Simulation summary

| Crystal | Symmetry | Theory | Remark | Result |
|---|---|---|---|---|
| ZrNiAl2 | Pnma | DFT-r2SCAN | - | absorption of a small sphere in water (400 to 700 nm) 16 μm²/μm³; absorption of a small sphere in water (700 to 1350 nm) 4.7 μm²/μm³ |
| interface between largely disordered Ca3Lu and a-ZrO2, with 7 interfacial O atoms per nm² | - | r2SCAN with HSE06 band edges | a learned potential made the glass; doubtful | hole barrier 4.483 eV |